DFT results

Compound & Space group & Functional & Long-wavelength refractive index & ion-clamped dielectric constant & Refractive index n (λ = 589 nm) & Optical anisotropy Δn in the long-wavelength limit & Birefringence (λ = 589 nm) & Abbe's number \\
\hline
monoclinic ZnCrF5 & C2/c, #15 & r2SCAN+U shifted to the HSE06 gap & 1.54 & 2.38 & 1.55 & 0.039 & 0.041 & 59 \\